copper(I) chloride-IV (CuCl) by r2SCAN → C_V,m at 50 K 19.0 J/(mol K), C_V,m at 100 K 34.8 J/(mol K), C_V,m at 200 K 45.0 J/(mol K), C_V,m at 298 K 47.6 J/(mol K), C_V,m at 600 K 49.2 J/(mol K), C_V,m at 1000 K 49.6 J/(mol K) [expt.: CuCl (F-43m): heat capacity 48.5 J/(mol K) (298 K)]
Ga2SeS [P-3m1] by r2SCAN+rVV10 → C_V,m at 50 K 27.2 J/(mol K), C_V,m at 100 K 56.4 J/(mol K), C_V,m at 200 K 83.6 J/(mol K), C_V,m at 298 K 91.6 J/(mol K), C_V,m at 600 K 97.6 J/(mol K), C_V,m at 1000 K 98.8 J/(mol K)
Sr2YAlS5 [Cmc21] by r2SCAN → C_V,m at 50 K 54.0 J/(mol K), C_V,m at 100 K 123.3 J/(mol K), C_V,m at 200 K 184.5 J/(mol K), C_V,m at 298 K 204.3 J/(mol K), C_V,m at 600 K 218.7 J/(mol K), C_V,m at 1000 K 222.3 J/(mol K)
K2ReH9 (potassium nonahydridorhenate) [P-62m, hexagonal] by r2SCAN → C_V,m at 50 K 44 J/(mol K), C_V,m at 100 K 72 J/(mol K), C_V,m at 200 K 103 J/(mol K), C_V,m at 298 K 133 J/(mol K), C_V,m at 600 K 202 J/(mol K), C_V,m at 1000 K 248 J/(mol K)
F5 Nb2 [Im-3m, cubic] by r2SCAN → C_V,m at 50 K 21.7 J/(mol K), C_V,m at 100 K 63.7 J/(mol K), C_V,m at 200 K 119.7 J/(mol K), C_V,m at 298 K 144.2 J/(mol K), C_V,m at 600 K 165.9 J/(mol K), C_V,m at 1000 K 171.5 J/(mol K)
SrBPO5 [P3121] by r2SCAN → C_V,m at 50 K 21.6 J/(mol K), C_V,m at 100 K 51.2 J/(mol K), C_V,m at 200 K 92.0 J/(mol K), C_V,m at 298 K 121.6 J/(mol K), C_V,m at 600 K 168.0 J/(mol K), C_V,m at 1000 K 186.4 J/(mol K)
Ru5 Si3 [Pbam, orthorhombic] by r2SCAN → C_V,m at 50 K 33.6 J/(mol K), C_V,m at 100 K 96.0 J/(mol K), C_V,m at 200 K 158.4 J/(mol K), C_V,m at 298 K 178.4 J/(mol K), C_V,m at 600 K 193.6 J/(mol K), C_V,m at 1000 K 197.6 J/(mol K)
PdB2S4O16 [P-1] by r2SCAN+rVV10 → C_V,m at 50 K 60 J/(mol K), C_V,m at 100 K 129 J/(mol K), C_V,m at 200 K 242 J/(mol K), C_V,m at 298 K 329 J/(mol K), C_V,m at 600 K 472 J/(mol K), C_V,m at 1000 K 529 J/(mol K)
O9 Rh2 Se3 [P63/m, hexagonal] by r2SCAN → C_V,m at 50 K 42 J/(mol K), C_V,m at 100 K 109 J/(mol K), C_V,m at 200 K 206 J/(mol K), C_V,m at 298 K 259 J/(mol K), C_V,m at 600 K 319 J/(mol K), C_V,m at 1000 K 337 J/(mol K)
In2 Mg2 S4 Se1 [P-3m1, trigonal] by r2SCAN+rVV10 → C_V,m at 50 K 58.5 J/(mol K), C_V,m at 100 K 123.3 J/(mol K), C_V,m at 200 K 185.4 J/(mol K), C_V,m at 298 K 205.2 J/(mol K), C_V,m at 600 K 219.6 J/(mol K), C_V,m at 1000 K 222.3 J/(mol K)
Sm(HCO2)3 (samarium formate) [R3m, rhombohedral] by r2SCAN → C_V,m at 50 K 31 J/(mol K), C_V,m at 100 K 90 J/(mol K), C_V,m at 200 K 147 J/(mol K), C_V,m at 298 K 174 J/(mol K), C_V,m at 600 K 234 J/(mol K), C_V,m at 1000 K 274 J/(mol K)
Cd1 Mg2 S5 Zn2 [I-4m2, tetragonal] by r2SCAN → C_V,m at 50 K 58 J/(mol K), C_V,m at 100 K 124 J/(mol K), C_V,m at 200 K 198 J/(mol K), C_V,m at 298 K 224 J/(mol K), C_V,m at 600 K 243 J/(mol K), C_V,m at 1000 K 247 J/(mol K)